Calculated properties

Compound & Symmetry & Theory & Result \\
\hline
monoclinic NbMoS$_3$Se & Pm, monoclinic & rVV10 & cell volume V 118.7 Å³; number of atoms in the cell 6 \\
orthorhombic TcSiP & Cmc2$_1$, orthorhombic & DFT-r2SCAN & cell volume V 171.7 Å³; number of formula units Z 4 \\
hexagonal Ca$_3$MnN$_3$ & P6$_3$/m, hexagonal & DFT-r2SCAN & cell volume V 222.3 Å³; number of atoms in the cell 14 \\
rhombohedral K$_5$AgSb$_2$ & R$\bar{3}$m, rhombohedral & r2SCAN+rVV10 & cell volume V (hexagonal axes) 873.1 Å³; number of formula units Z 3 \\
CsFe2P2 & I4/mmm & DFT-PBEsol & cell volume V (Z = 2) 196.7 Å³ \\
monoclinic GeSi$_3$O$_8$ & P2/m, monoclinic & DFT-r2SCAN & cell volume V 98.04 Å³; number of formula units Z 1 \\
orthorhombic Rh$_2$Co$_3$Cu$_3$Al$_8$ & Pmm2, orthorhombic & PET-OMat-S (machine-learned potential) & cell volume V 203.5 Å³; number of formula units Z 1 \\
orthorhombic Ta$_2$Nb$_2$BiSe & Pmma, orthorhombic & DFT-r2SCAN & cell volume V 259.7 Å³; number of formula units Z 2 \\